Computed values

crystal, space group, case, theory, remark, result
SbO2, Pna21, at 600 K, r2SCAN, -, phonon frequency below which 50% of the heat is carried for a grain size of 100 nm 71 1/cm; phonon frequency below which 90% of the heat is carried for a grain size of 100 nm 285 1/cm
hexagonal AlB2 (0001)/sulvanite-type Cu3VSe4 (110), -, -, r2SCAN+rVV10, -, minimum atom–atom distance between film and substrate 2.10 Å; dipole potential step across the interface 0.36 eV
VRuPt2, "P4/mmm, No. 123", -, r2SCAN+rVV10, doubtful, volume per atom 14 Å^3/atom
EuMoO4F, "P2_1/c, No. 14", "(0 0 1) surface, top layer O, then F (out of OF), O (out of OF) and Mo", r2SCAN, -, local magnetic moment of the topmost Eu atoms 5.80 μB
H4B2O4, "P2_1/c, No. 14", -, r2SCAN+rVV10 shifted to the HSE06 gap, -, static index of refraction (electronic only) 1.56; electronic dielectric constant 2.44; index of refraction n for 589 nm light 1.57; optical anisotropy Δn in the long-wavelength limit 0.139; optical birefringence at 589 nm 0.139; νd 63
NiRuRh6, "P4/mmm, No. 123", -, r2SCAN, -, absolute value of eQV_zz/h at the ruthenium nucleus 6.33 MHz; highest zero-field quadrupole resonance frequency of the Ru nuclei 1.81 MHz
Mn6O5F7, "P1, No. 1", -, r2SCAN+U, -, electron band mass 3.80 m_0
K4CoMo3O12, "P-1, No. 2", -, r2SCAN+U, -, theoretical density 3.29 g cm⁻³; E_hull (compound itself excluded from the hull) -1 meV per atom
rhombohedral Bi2Te3, R-3m, -, r2SCAN+rVV10, -, one-dimensional r.m.s. amplitude of vibration of bismuth atoms at 0 K 0.038 Å; one-dimensional r.m.s. amplitude of vibration of tellurium atoms at 0 K 0.041 Å
Ni3Si, Pm-3m, +1.2% shear strain between [110] and [001], PBEsol, -, N(E) within ~0.2 eV of EF 0.552 states/eV per atom; mean Fermi speed 1.504 10⁵ m/s; total energy per atom referenced to zero strain 0.695 meV per atom; τ 1.775 GPa
BaLaAgTe2S, "Cmcm, No. 63", at 600 K, r2SCAN+rVV10, -, 50% thermal conductivity accumulation frequency 35 1/cm; 90% thermal conductivity accumulation frequency 90 1/cm
Hf3Ti7Ga3Sb3, P-62m, -, r2SCAN, -, interband part of Im ε(ω) at a photon energy of 3 eV 11; interband part of Im ε(ω) at a photon energy of 5 eV 11
Ca5Cr3O12Cl, "P6_3, No. 173", -, r2SCAN+U, -, 298 K rms displacement ⟨u_c²⟩^(1/2) of calcium atoms 0.091 Å; rms vibrational amplitude of calcium in a direction perpendicular to c at 298 K 0.109 Å; 298 K rms displacement ⟨u_c²⟩^(1/2) of chromium atoms 0.096 Å; rms vibrational amplitude of chromium in a direction perpendicular to c at 298 K 0.083 Å; 298 K rms displacement ⟨u_c²⟩^(1/2) of chlorine atoms 0.176 Å; rms vibrational amplitude of chlorine in a direction perpendicular to c at 298 K 0.116 Å
V3Fe3Al2, R3m, "neutral Fe vacancy (site 3 of 3), 32-atom cell, from the pure elements", r2SCAN, doubtful, formation energy E_f 2.5 eV
Sc6CSe5, "C2/m, No. 12", -, r2SCAN, -, C-site Vzz 0.09 ×10²¹ V/m²; η of the EFG at C 0.01
LiGaGe, "P6_3mc, No. 186", -, r2SCAN, -, g(EF) 0.010 per eV per atom